Computed values

compound  space group  theory  bulk/shear modulus ratio  speed of longitudinal sound waves [km s⁻¹]  speed of sound (transverse waves) [km s⁻¹]  average elastic wave velocity vm [km s⁻¹]  Debye temperature TD [K]  minimum lattice contribution to the thermal conductivity [W/m-K]
Zn2TeO5  C2/c, no. 15  DFT-r2SCAN  3.32  5.83  2.70  3.04  405  1.3